We ran AM05 on rhombohedral KNa2Au3P2 in No. 166 and found that its hole eff. mass (directional harmonic avg.) is 0.194 mₑ.
When monoclinic AgCuIn2Te2Se2 (11-1) in No. 5 (top layer Se, then In, from the bulk band edges) is calculated with HSE06, the surface ionization potential is 5.59 eV.